Computed values

formula & space group & system & functional & remark & energy relative to the ferromagnetic start [meV per Fe atom] \\
\hline
Sc3FeO6 & Cmc2_1 & treated as non-magnetic & MS0 & doubtful: it includes the strain energy of another functional's geometry & 1182 \\